First-principles data

(NH4)2MgF4 (P2_1/c, monoclinic) by r²SCAN + SOC => energy separation of the spin-split valence bands 0.00 meV, k-linear spin-splitting coefficient of the valence band 0.00 eV Å, conduction band spin-splitting energy 0.00 meV, spin-splitting coefficient α for conduction electrons 0.00 eV Å
KTl3In2Cl6 (C2/m, monoclinic) by r²SCAN + SOC => energy separation of the spin-split valence bands 0.00 meV, k-linear spin-splitting coefficient of the valence band 0.00 eV Å, conduction band spin-splitting energy 0.00 meV, spin-splitting coefficient α for conduction electrons 0.00 eV Å
KBe4P3 (P4/mmm) by r²SCAN + SOC => energy separation of the spin-split valence bands 0.00 meV, k-linear spin-splitting coefficient of the valence band 0.00 eV Å, conduction band spin-splitting energy 0.00 meV, spin-splitting coefficient α for conduction electrons 0.00 eV Å
C2H12Cl2N8O10Sr (P-1, triclinic) by r²SCAN + SOC => energy separation of the spin-split valence bands 0.00 meV, k-linear spin-splitting coefficient of the valence band 0.00 eV Å, conduction band spin-splitting energy 0.00 meV, spin-splitting coefficient α for conduction electrons 0.00 eV Å
C8H6AgN3 (P2_1/c, monoclinic) by r²SCAN + SOC => energy separation of the spin-split valence bands 0.00 meV, k-linear spin-splitting coefficient of the valence band 0.00 eV Å, conduction band spin-splitting energy 0.00 meV, spin-splitting coefficient α for conduction electrons 0.00 eV Å
FrAuH3 (I4/mmm) by r²SCAN + SOC => energy separation of the spin-split valence bands 0.00 meV, k-linear spin-splitting coefficient of the valence band 0.00 eV Å, conduction band spin-splitting energy 0.00 meV, spin-splitting coefficient α for conduction electrons 0.00 eV Å
Li6ZnF8 (Fm-3m) by r²SCAN + SOC => energy separation of the spin-split valence bands 0.00 meV, k-linear spin-splitting coefficient of the valence band 0.00 eV Å, conduction band spin-splitting energy 0.00 meV, spin-splitting coefficient α for conduction electrons 0.00 eV Å
NaLi2YCl6 (R3, rhombohedral) by r²SCAN + SOC => energy separation of the spin-split valence bands 4 meV, k-linear spin-splitting coefficient of the valence band 0.07 eV Å, conduction band spin-splitting energy 18 meV, spin-splitting coefficient α for conduction electrons 0.09 eV Å
LiSr2LaTe4 (P2/m, monoclinic) by r²SCAN + SOC => energy separation of the spin-split valence bands 0.00 meV, k-linear spin-splitting coefficient of the valence band 0.00 eV Å, conduction band spin-splitting energy 0.00 meV, spin-splitting coefficient α for conduction electrons 0.00 eV Å
Tl2TiI2Br4 (I4/mmm) by r²SCAN + SOC => energy separation of the spin-split valence bands 0.00 meV, k-linear spin-splitting coefficient of the valence band 0.00 eV Å, conduction band spin-splitting energy 0.00 meV, spin-splitting coefficient α for conduction electrons 0.00 eV Å
C4H16N2O10 (P-1, triclinic) by r²SCAN + SOC => energy separation of the spin-split valence bands 0.00 meV, k-linear spin-splitting coefficient of the valence band 0.00 eV Å, conduction band spin-splitting energy 0.00 meV, spin-splitting coefficient α for conduction electrons 0.00 eV Å
TlBCl4 (P-421c) by r²SCAN + SOC => energy separation of the spin-split valence bands 11 meV, conduction band spin-splitting energy 150 meV
Ca2MgMoO6 (P2_1/c, monoclinic) by r²SCAN + SOC => energy separation of the spin-split valence bands 0.00 meV, k-linear spin-splitting coefficient of the valence band 0.00 eV Å, conduction band spin-splitting energy 0.00 meV, spin-splitting coefficient α for conduction electrons 0.00 eV Å
Cs3CeAc3S8 (R-3m, rhombohedral) by r²SCAN + SOC => energy separation of the spin-split valence bands 0.00 meV, k-linear spin-splitting coefficient of the valence band 0.00 eV Å, conduction band spin-splitting energy 0.00 meV, spin-splitting coefficient α for conduction electrons 0.00 eV Å
KCeAgTe3 (P2_1/m, monoclinic) by r²SCAN + SOC => energy separation of the spin-split valence bands 0.00 meV, k-linear spin-splitting coefficient of the valence band 0.00 eV Å, conduction band spin-splitting energy 0.00 meV, spin-splitting coefficient α for conduction electrons 0.00 eV Å
Ca5Al2Sb6 (Pbam) by r²SCAN + SOC => energy separation of the spin-split valence bands 0.00 meV, k-linear spin-splitting coefficient of the valence band 0.00 eV Å, conduction band spin-splitting energy 0.00 meV, spin-splitting coefficient α for conduction electrons 0.00 eV Å
Ag3Cu3P2S8 (P1, triclinic) by r²SCAN + SOC => energy separation of the spin-split valence bands 0.00 meV, conduction band spin-splitting energy 0.00 meV
SnO(SeO3) (Ima2) by r²SCAN + SOC => energy separation of the spin-split valence bands 2 meV, conduction band spin-splitting energy 13 meV, spin-splitting coefficient α for conduction electrons 0.16 eV Å
BaCa2CdBr8 (P2/m, monoclinic) by r²SCAN + SOC => energy separation of the spin-split valence bands 0.00 meV, k-linear spin-splitting coefficient of the valence band 0.00 eV Å, conduction band spin-splitting energy 0.00 meV, spin-splitting coefficient α for conduction electrons 0.00 eV Å
C20H14ClN (P-1) by r²SCAN + SOC => energy separation of the spin-split valence bands 0.00 meV, k-linear spin-splitting coefficient of the valence band 0.00 eV Å, conduction band spin-splitting energy 0.00 meV, spin-splitting coefficient α for conduction electrons 0.00 eV Å
Ca3Sc2Si3O12 (Ia-3d) by r²SCAN + SOC => energy separation of the spin-split valence bands 0.00 meV, k-linear spin-splitting coefficient of the valence band 0.00 eV Å, conduction band spin-splitting energy 0.00 meV, spin-splitting coefficient α for conduction electrons 0.00 eV Å
C4H14B5NO11 (P-1) by r²SCAN + SOC => energy separation of the spin-split valence bands 0.00 meV, k-linear spin-splitting coefficient of the valence band 0.00 eV Å, conduction band spin-splitting energy 0.00 meV, spin-splitting coefficient α for conduction electrons 0.00 eV Å
SiH2Cl6 (C2/c) by r²SCAN + SOC => energy separation of the spin-split valence bands 0.00 meV, k-linear spin-splitting coefficient of the valence band 0.00 eV Å, conduction band spin-splitting energy 0.00 meV, spin-splitting coefficient α for conduction electrons 0.00 eV Å
Fr2Se2 (Immm) by r²SCAN + SOC => energy separation of the spin-split valence bands 0.00 meV, k-linear spin-splitting coefficient of the valence band 0.00 eV Å, conduction band spin-splitting energy 0.00 meV, spin-splitting coefficient α for conduction electrons 0.00 eV Å